Simulation summary

VOF3 (Cm) was studied in r²SCAN+rVV10, where its elastic constant (C46) equals 1.9 GPa.
Sr₄Hf₃O₁₀ (I4/mmm, tetragonal) was studied in r2SCAN meta-GGA, where its elastic constant (C11) equals 326 GPa, its elastic constant (C12) equals 64.7 GPa, its elastic constant (C13) equals 76.4 GPa, its elastic constant (C33) equals 293 GPa, its elastic constant (C44) equals 74.6 GPa and its elastic constant (C66) equals 77.0 GPa.
Within r2SCAN meta-GGA, Zr₂AlSn (P2₁/m, monoclinic) is found to have an elastic constant (C11) of 216 GPa, an elastic constant (C12) of 56.5 GPa, an elastic constant (C13) of 81.6 GPa, an elastic constant (C22) of 190 GPa, an elastic constant (C23) of 84.3 GPa and an elastic constant (C33) of 144 GPa.
BaCuIn₄ (Cmcm, orthorhombic) was studied in r2SCAN meta-GGA, where its elastic constant (C11) equals 81.5 GPa, its elastic constant (C12) equals 28.5 GPa, its elastic constant (C13) equals 40.3 GPa, its elastic constant (C22) equals 81.1 GPa, its elastic constant (C23) equals 19.5 GPa and its elastic constant (C33) equals 79.7 GPa.
CaY2HfAs4 (P2/m) was studied in r2SCAN meta-GGA, where its elastic constant (C46) equals 17.6 GPa.
Within r²SCAN+rVV10, C₁₄H₁₄O₂ (P1̄, triclinic) is found to have an elastic constant (C24) of 0.0 GPa, an elastic constant (C25) of 0.9 GPa, an elastic constant (C26) of 2.2 GPa, an elastic constant (C34) of 2.3 GPa, an elastic constant (C35) of -4.0 GPa and an elastic constant (C36) of -1.5 GPa.
Within r²SCAN+rVV10 and r²SCAN, Cd₂TeS (P4̄m2, tetragonal) is found to have an elastic constant (C11) of 77.8 GPa, an elastic constant (C12) of 32.7 GPa, an elastic constant (C13) of 45.5 GPa, an elastic constant (C33) of 59.9 GPa, an elastic constant (C44) of 18.7 GPa and an elastic constant (C66) of 8.7 GPa.
Ca₃V₂Si₃O₁₂ (P1̄, triclinic) was studied in r²SCAN+U, where its elastic constant (C45) equals -7.9 GPa, its elastic constant (C46) equals 1.9 GPa and its elastic constant (C56) equals -2.2 GPa.
CsAu(IO₃)₄ (C2, monoclinic) was studied in r2SCAN meta-GGA, where its elastic constant (C11) equals 42.8 GPa, its elastic constant (C12) equals 8.9 GPa, its elastic constant (C13) equals 9.4 GPa, its elastic constant (C22) equals 23.0 GPa, its elastic constant (C23) equals 14.3 GPa and its elastic constant (C33) equals 46.4 GPa.
NdOs2 (P63/mmc) was studied in r2SCAN meta-GGA, where its elastic constant (C11) equals 266 GPa, its elastic constant (C12) equals 208 GPa, its elastic constant (C13) equals 157 GPa, its elastic constant (C33) equals 277 GPa and its elastic constant (C44) equals 41.0 GPa.
Within r2SCAN meta-GGA, CaPt2AuO6 (Cmmm) is found to have an elastic constant (C44) of 32.6 GPa, an elastic constant (C55) of 43.4 GPa and an elastic constant (C66) of 79.0 GPa.
Within r²SCAN+rVV10, Gd₂Cl₃ (C2/m, monoclinic) is found to have an elastic constant (C46) of 6.3 GPa.
ZrMnFe (Amm2, orthorhombic) was studied in r2SCAN meta-GGA, where its elastic constant (C44) equals 76.5 GPa, its elastic constant (C55) equals 74.4 GPa and its elastic constant (C66) equals 72.1 GPa.
HfZr3Bi2P2 (P3m1) was studied in r2SCAN meta-GGA, where its elastic constant (C11) equals 177 GPa, its elastic constant (C12) equals 70.5 GPa, its elastic constant (C13) equals 86.3 GPa, its elastic constant (C33) equals 193 GPa, its elastic constant (C44) equals 102 GPa and its elastic constant (C14) equals -0.3 GPa.
Within r2SCAN meta-GGA, AgSc5S8 (F-43m) is found to have an elastic constant (C11) of 97.5 GPa, an elastic constant (C12) of 65.7 GPa and an elastic constant (C44) of 30.0 GPa.
Within r2SCAN meta-GGA, Y₃Pt₂Ge₃ (Cmcm, orthorhombic) is found to have an elastic constant (C44) of 61.0 GPa, an elastic constant (C55) of 65.7 GPa and an elastic constant (C66) of 63.0 GPa.
Ag2AsS2 (C2/m) was studied in r2SCAN meta-GGA, where its elastic constant (C46) equals 0.9 GPa.
Sr₂MnNbO₆ (I4/m, tetragonal) was studied in r²SCAN+U, where its elastic constant (C16) equals 7.8 GPa.
Within r2SCAN meta-GGA, Sr₂Pt₈Ge (Amm2, orthorhombic) is found to have an elastic constant (C44) of 53.0 GPa, an elastic constant (C55) of 67.2 GPa and an elastic constant (C66) of 55.4 GPa.
Within r2SCAN meta-GGA, Sc₂₀Si₁₂C (P2/m, monoclinic) is found to have an elastic constant (C44) of 84.1 GPa, an elastic constant (C55) of 71.7 GPa, an elastic constant (C66) of 72.2 GPa, an elastic constant (C15) of 0.0 GPa, an elastic constant (C25) of 0.9 GPa and an elastic constant (C35) of -0.2 GPa.
Within r²SCAN+rVV10, LaSb₃Te₆ (P2₁/m, monoclinic) is found to have an elastic constant (C44) of 8.6 GPa, an elastic constant (C55) of 7.5 GPa, an elastic constant (C66) of 22.1 GPa, an elastic constant (C15) of 1.8 GPa, an elastic constant (C25) of 3.4 GPa and an elastic constant (C35) of -1.6 GPa.
Ca₅Zn₂Sn₅ (Immm, orthorhombic) was studied in r2SCAN meta-GGA, where its elastic constant (C44) equals 18.4 GPa, its elastic constant (C55) equals 36.0 GPa and its elastic constant (C66) equals 32.6 GPa.
Cu₃Si (Pmm2, orthorhombic) was studied in r2SCAN meta-GGA, where its elastic constant (C11) equals 206 GPa, its elastic constant (C12) equals 113 GPa, its elastic constant (C13) equals 137 GPa, its elastic constant (C22) equals 296 GPa, its elastic constant (C23) equals 108 GPa and its elastic constant (C33) equals 222 GPa.
Within r²SCAN+rVV10, La₆SbSe₃S₂ (C2/m, monoclinic) is found to have an elastic constant (C46) of -13.5 GPa.
Within r2SCAN meta-GGA, Ba₅O(PO₄)₃ (P6₃/m, hexagonal) is found to have an elastic constant (C11) of 103 GPa, an elastic constant (C12) of 49.6 GPa, an elastic constant (C13) of 47.9 GPa, an elastic constant (C33) of 122 GPa and an elastic constant (C44) of 28.2 GPa.
Within r²SCAN+rVV10, As₂S₅ (C2/c, monoclinic) is found to have an elastic constant (C44) of 2.6 GPa, an elastic constant (C55) of 13.6 GPa, an elastic constant (C66) of 4.3 GPa, an elastic constant (C15) of -5.9 GPa, an elastic constant (C25) of -1.2 GPa and an elastic constant (C35) of -13.6 GPa.
CaCrRhP₂ (I4̄m2, tetragonal) was studied in r2SCAN meta-GGA, where its elastic constant (C11) equals 227 GPa, its elastic constant (C12) equals 60.5 GPa, its elastic constant (C13) equals 65.9 GPa, its elastic constant (C33) equals 170 GPa, its elastic constant (C44) equals 79.8 GPa and its elastic constant (C66) equals 83.1 GPa.
Within r2SCAN meta-GGA, RuGe₄P₄ (P1, triclinic) is found to have an elastic constant (C45) of 11.3 GPa, an elastic constant (C46) of -13.4 GPa and an elastic constant (C56) of -1.3 GPa.
Within r²SCAN+rVV10, C4H10Cu2I2N2 (C2/c) is found to have an elastic constant (C46) of -2.8 GPa.
Within r2SCAN meta-GGA, HfTa₄B₆ (Cmmm, orthorhombic) is found to have an elastic constant (C44) of 258 GPa, an elastic constant (C55) of 280 GPa and an elastic constant (C66) of 224 GPa.
Ni₂Pd₁₃ (P1̄, triclinic) was studied in r2SCAN meta-GGA, where its elastic constant (C44) equals 48.2 GPa, its elastic constant (C55) equals 66.4 GPa, its elastic constant (C66) equals 56.0 GPa, its elastic constant (C14) equals -1.2 GPa, its elastic constant (C15) equals 10.6 GPa and its elastic constant (C16) equals -20.6 GPa.
Within r2SCAN meta-GGA, Ba5Zn2(BO3)4F2 (C2/c) is found to have an elastic constant (C46) of 0.1 GPa.